First-principles data

With r2SCAN+SOC, we obtain for Ta2PtPd4 [C2/m] a unit cell volume of 216.6 Å³ and a number of atoms in the cell of 14.

With GGA-PBE, we obtain for Li2MgSnGe2 [R3m] a volume of the unit cell (hexagonal axes) of 386.9 Å³, a number of formula units Z of 3 and a volume per atom of 21.50 Å³.

Calculations on Mg2AlV2O6 [C2/m] with r2SCAN+rVV10 yield a volume of the unit cell (22 atoms) of 211.9 Å³.

With r²SCAN, we obtain for Zr2Ir [I4/mcm] a volume of the unit cell (12 atoms) of 244.4 Å³ and a volume per atom of 20.37 Å³.

Calculations on GaAlAs2 [Ima2] with PET-MAD-S 1.6 (machine-learned potential) yield a cell volume V (32 atoms) of 731.9 Å³ and a volume per atom of 22.87 Å³.

With HSE, we obtain for Tl2MgF4 [I4/mmm] a unit cell volume (Z = 2) of 238.1 Å³.

Calculations on wurtzite indium phosphide [P6_3mc] with GGA-PBEsol yield a unit cell volume (4 atoms) of 101.5 Å³.

Calculations on PbBeO3 [C2/m] with r²SCAN yield a volume of the unit cell (20 atoms) of 221.6 Å³.

With PW91, we obtain for NaTlO2 [R-3m] a volume of the conventional unit cell (hexagonal axes, Z = 3) of 171.3 Å³.

With GGA-PBE, we obtain for Na2SrGeS4 [R3c] a conventional cell volume (hexagonal axes, 144 atoms) of 3470 Å³.

With MS0, we obtain for TiNi [R-3m] a conventional cell volume (hexagonal axes, 6 atoms) of 83.05 Å³.

With r²SCAN, we obtain for Sr2ZrPd3Sb4 [P-4m2] a unit cell volume of 246.0 Å³, a number of formula units Z of 1 and a volume per atom of 24.60 Å³.